Calculated properties

Task: estimate the MACE-MPA-0 (machine-learned potential) result for AuPt5 (C2/m) (at 16 GPa).
Answer: average volume per atom 15 A^3/atom

Q: What does r2SCAN+rVV10 give for In5I4Cl (I4)?
A: The average volume per atom is 37 A^3/atom.